Calculated properties

According to hybrid DFT (HSE06), hexagonal CdSe [P6<sub>2</sub>22, No. 180] has a lattice constant a of 4.243 Å, a lattice constant c of 9.887 Å, a density of 6.185 g/cm³, a mean distance to the nearest neighbour of 2.686 Å and a mean distance from Cd to its 4 nearest neighbours of 2.686 Å. Experimentally, CdSe (P63mc) has a density of 5.74 g/cm³ (300 K).

According to DFT (r2SCAN), orthorhombic FeCo<sub>7</sub> [Fmmm, No. 69] has a magnetisation of 2.07 T and a spin polarisation at Fermi level of -57 %.